First-principles data

* In10Nb3Zr [Amm2, #38]: r2SCAN cell volume (Z = 2) 619.9 Å³
* AuCuLaMg [R3m, #160]: PBEsol cell volume (hexagonal axes) 258.6 Å³, number of formula units Z 3, volume per atom 21.55 Å³
* CdTe (cadmium telluride) [Pm-3n, #223]: r2SCAN+rVV10 cell volume (Z = 6) 520.0 Å³
* griceite (lithium fluoride): LDA cell volume 61.98 Å³, number of atoms in the cell 8
* OsFe3Y2 [R-3m, #166]: r2SCAN cell volume (hexagonal axes, 18 atoms) 307.1 Å³
* Cs2PdCl6 (cesium hexachloropalladate(IV)) [Fm-3m, #225]: PBEsol cell volume (Z = 4) 1050 Å³, volume per atom 29.17 Å³
* La2Mn2I [P4/mbm]: PBE cell volume 261.9 Å³, number of formula units Z 2
* ordered In2Te0.25Se0.25S0.5 [Cm, #8]: PBEsol cell volume 616.4 Å³, number of atoms in the cell 24
* Cu3Ag2F8 [P-1, #2]: r2SCAN+U cell volume (Z = 1) 176.7 Å³
* V2TiCa2F18 [P-1, #2]: r2SCAN cell volume 323.6 Å³, number of atoms in the cell 23
* Ir2SbAsS2 [P21]: HSE06 cell volume 207.0 Å³, number of atoms in the cell 12
* MnNi2Te3 [P6_3/mmc, #194]: r2SCAN cell volume (Z = 2) 248.2 Å³, volume per atom 20.68 Å³
* Ni2WTi3 [P4/mmm, #123]: r2SCAN+rVV10 cell volume (Z = 1) 84.84 Å³
* Cs3AgO [P63/mmc]: r2SCAN cell volume 407.8 Å³, number of formula units Z 2
* TiAuGa [P-6m2]: r2SCAN cell volume 98.23 Å³, number of atoms in the cell 6
* Cu2SnS3 (dicopper tin trisulfide) [Cmc2_1, #36]: MS0 cell volume (Z = 4) 481.5 Å³
* GaCo3Mg2 [R-3m, #166]: HSE06 (remark: doubtful) cell volume (hexagonal axes, 18 atoms) 272.1 Å³
* Zn2Sc [P-62m, #189]: PBEsol cell volume (Z = 3) 149.2 Å³
* Ta4CoP [P4/mcc]: PET-OMat-S (machine-learned potential) cell volume (12 atoms) 187.7 Å³
* YTlSe2 [R-3m, #166]: r2SCAN+rVV10 cell volume (hexagonal axes) 342.7 Å³, number of atoms in the cell 12
* Y2La2O [P4/mmm, #123]: r2SCAN cell volume (Z = 1) 134.7 Å³
* MoAl [Cmmm, #65]: PBE cell volume 61.34 Å³, number of formula units Z 2, volume per atom 15.34 Å³
* ordered Mg0.5Cd0.25Zn0.25Te [P-4m2, #115]: TM cell volume 257.3 Å³, number of atoms in the cell 8
* ordered CsO4I0.5Br0.5 [I-4m2, #119]: LDA cell volume 443.0 Å³, number of atoms in the cell 24